formula, symmetry, case, functional, result
ordered ZnTe0.5Se0.5, P-4m2, at T = 600 K, r²SCAN+rVV10, κ_lat 5.6 W m⁻¹ K⁻¹; isotopically pure lattice thermal conductivity 5.7 W m⁻¹ K⁻¹; lattice thermal conductivity κL for 100 nm grains 3.3 W m⁻¹ K⁻¹; lattice thermal diffusivity 3.5 mm²/s; constant-volume heat capacity 1.62 MJ/(m³ K); Cv-weighted anharmonic phonon linewidth as % of frequency 3.0
Pb2Mo(PO4)(P2O7), P2_1/c, -, r²SCAN+U, hole effective mass along the b axis 6.6 m₀; hole effective mass along a 9.3 m₀
Sc6Rh5Si, Cmmm, -, r2SCAN, mean Sc Bader volume 10.2 Å^3; mean Rh Bader volume 23.4 Å^3; mean Si Bader volume 22.9 Å^3
Ti2Sn, I4/mmm, in the unit cell of Hf2Sn, PET-OMat-S (machine-learned potential), wavenumber of the lowest-lying optical phonon at the Brillouin zone centre (negative if imaginary) 127.7 cm-1